Y5LaSb4As2 in #1
functional: GGA-PBEsol
unit cell volume: 333.0 Å³
number of atoms in the cell: 12

AgAu in #166
functional: vdW-DF
unit cell volume (hexagonal axes): 112.7 Å³
number of formula units Z: 3

TiNb2Cr in P4/mmm
functional: GGA-PBEsol
unit cell volume: 62.49 Å³
number of formula units Z: 1

Al2Ni2La in #129
functional: SevenNet-0 (machine-learned potential)
unit cell volume (10 atoms): 178.0 Å³
volume per atom: 17.80 Å³

dibarium silicate in #139
functional: rigid-ion Morse (force field)
unit cell volume (Z = 2): 199.4 Å³
volume per atom: 14.24 Å³

Mg2La2ZnCdIn2 in P-4m2
functional: GGA-PBEsol
unit cell volume: 195.5 Å³
number of formula units Z: 1

TaNb2Zr3Ge4 in #10
functional: GGA-PBEsol
unit cell volume (Z = 1): 175.1 Å³

Nb2CSe2 in #166
functional: r2SCAN+D3(BJ)
unit cell volume (hexagonal axes): 259.9 Å³
number of atoms in the cell: 15
volume per atom: 17.33 Å³

SnHf3 in #223
functional: mBEEF
unit cell volume: 166.9 Å³
number of formula units Z: 2
volume per atom: 20.86 Å³

PuCs2O2F4 in #12
functional: r²SCAN
unit cell volume (18 atoms): 364.1 Å³

SnZnMgO4 in #74
functional: rigid-ion Morse (force field)
unit cell volume: 319.7 Å³
number of formula units Z: 4

WTiO5 in #31
functional: MACE-MPA-0 (machine-learned potential)
unit cell volume (14 atoms): 192.0 Å³